First-principles data

PBEsol+SOC gives FeNi3 in P63/mmc, #194 (remark: doubtful: it includes the strain energy of another functional's geometry) an energy relative to the Pm-3m phase of 7.74 meV per atom.